DFT-r2SCAN predicts that Al2Cu2TeS3 (space group C2) has a unit cell volume of 325.8 Å³ and a number of formula units Z of 2.
PET-OMat-S (machine-learned potential) gives tungsten carbide (space group P63mc) a volume of the unit cell of 102.7 Å³ and a number of formula units Z of 4.
PET-OMat-S (machine-learned potential) predicts that GaAlS2Se (space group Cm) has a unit cell volume of 236.4 Å³ and a number of formula units Z of 2.
DFT-HSE06 predicts that NaHF2 (space group Pnnm) has a volume of the conventional unit cell of 90.35 Å³ and a number of atoms in the cell of 8.
DFT-r2SCAN predicts that Ga5NiU (space group P4/mmm) (remark: not the ground state; doubtful) has a conventional cell volume of 121.8 Å³ and a number of atoms in the cell of 7.
r2SCANh predicts that LiHfO(AsO4) (space group Pnma) has a cell volume of 399.4 Å³ and a number of atoms in the cell of 32.
DFT-PBEsol predicts that ordered In0.875Al0.125Sb (space group Pmm2) has a unit cell volume of 419.6 Å³ and a number of atoms in the cell of 16.
HSE06+D3 gives chalcopyrite zinc tin arsenide (space group I-42d) a unit-cell volume of 390.6 Å³ and a number of atoms in the cell of 16.
r2SCAN+rVV10 gives Al2GeTe (space group I-42d) a unit-cell volume of 424.0 Å³ and a number of formula units Z of 4.
r2SCAN+rVV10 predicts that Li2CoS2 (space group P42/nmc) has a unit cell volume (Z = 2) of 163.3 Å³ and a volume per atom of 16.33 Å³.
PET-OMat-S (machine-learned potential) predicts that CdBa2B2O6 (space group C2/m) has a unit cell volume (Z = 2) of 315.5 Å³.
DFT-HSE06 gives Cu2ZrSr (space group P4/mmm) a volume of the unit cell of 86.28 Å³, a number of atoms in the cell of 4 and a volume per atom of 21.57 Å³.
SCAN+rVV10 gives dicalcium aluminate (space group Fmmm) a unit cell volume (Z = 8) of 812.6 Å³.
DFT-PBEsol gives Hf2Au (space group I4/mmm) a volume of the conventional unit cell of 119.0 Å³ and a number of atoms in the cell of 6.
SevenNet-l3i5 (machine-learned potential) gives TiHfPb2O6 (space group P4/mmm) a conventional cell volume (10 atoms) of 134.2 Å³.
PET-OMat-S (machine-learned potential) gives Mg2SbN (space group R-3m) a volume of the conventional unit cell (hexagonal axes, Z = 3) of 205.6 Å³ and a volume per atom of 17.13 Å³.
DFT-HSE06 gives AlGa2InSb4 (space group P-42m) a unit-cell volume of 244.0 Å³ and a number of formula units Z of 1.
DFT-HSE06 predicts that Si5C2N4 (space group Cmc21) has a cell volume V of 462.4 Å³ and a number of atoms in the cell of 44.
DFT-PBEsol predicts that NiYSi (space group I41md) has a cell volume of 211.3 Å³ and a number of atoms in the cell of 12.
TPSSh predicts that Cd2Hg2STe3 (space group P3m1) has a cell volume V of 267.1 Å³ and a number of atoms in the cell of 8.
rev-vdW-DF2 predicts that AlSCl (space group P3m1) has a unit cell volume of 70.02 Å³, a number of formula units Z of 1 and a volume per atom of 23.34 Å³.
PET-OMAD-S (machine-learned potential) predicts that AlAg4 (space group Immm) has a unit cell volume of 163.3 Å³, a number of formula units Z of 2 and a volume per atom of 16.33 Å³.
r2SCAN+U+rVV10 gives AgFeCl6 (space group R3) a conventional cell volume (hexagonal axes, 24 atoms) of 571.0 Å³.
PBE+D3(BJ) gives ZnMgO2 (space group Pmc21) a unit cell volume of 96.47 Å³, a number of formula units Z of 2 and a volume per atom of 12.06 Å³.
OFR2 predicts that CoRu5W2 (space group Amm2) has a unit-cell volume (Z = 2) of 216.6 Å³.
DFT-HSE06 predicts that alpha-ZnP2 (space group P43212) has a volume of the unit cell (Z = 8) of 479.8 Å³ and a volume per atom of 19.99 Å³.
DFT-r2SCAN gives SnLaKH (space group Cmcm) a unit cell volume of 475.4 Å³, a number of formula units Z of 4 and a volume per atom of 29.71 Å³.
PET-MAD-S 1.6 (machine-learned potential) predicts that SnGaInCdAs4 (space group I-4) has a cell volume V of 430.5 Å³ and a number of formula units Z of 2.
DFT-r2SCAN predicts that Ti6Ga2C (space group P4/mmm) has a unit cell volume (Z = 1) of 136.4 Å³.
r2SCAN+rVV10 gives CdTlKCl6 (space group P312) a volume of the conventional unit cell (9 atoms) of 262.1 Å³.
DFT-HSE06 predicts that Zr4Sn2CN (space group P-3m1) has a unit cell volume (Z = 1) of 139.8 Å³.
r2SCAN+rVV10 gives RbHg2SbBr2 (space group Amm2) a volume of the conventional unit cell (12 atoms) of 439.3 Å³.